- CuNiSi2Ti (I-4m2): TM energy of formation -0.58 eV per atom
- GeSi4S6 (F-43m): r²SCAN energy of formation -0.58 eV per atom
- NbO2 (C2/m): r²SCAN energy of formation -2.75 eV per atom [measured: NbO2 (I41/a): formation enthalpy = -799.3 kJ/mol (298 K)]
- Ti3V (Cmcm): PET-OMAD-S (machine-learned potential) energy of formation 0.06 eV per atom
- AgBi5Te2 (R3m): r2SCAN+rVV10 energy of formation -0.07 eV per atom
- CdGeS4Tl2 (I-42m): HSE energy of formation -0.50 eV per atom
- Zr3Si (P42/n): r²SCAN energy of formation -0.60 eV per atom [measured: formation enthalpy = -52 kcal/mol (single crystal, 298.15 K)]
- CsKPdCl4 (Pmmm): r²SCAN energy of formation -1.64 eV per atom
- Ag5Pt3 (R-3m): r²SCAN energy of formation -0.05 eV per atom
- Cd5S4Se (R3m): PBEsol+D3(BJ) (remark: doubtful: it includes the strain energy of another functional's geometry) energy of formation -0.60 eV per atom
- Sn2Zr (Fddd): r²SCAN energy of formation -0.43 eV per atom
- Cs2Na2Te4Ti (C222): LDA (remark: doubtful: it includes the strain energy of another functional's geometry) energy of formation -0.92 eV per atom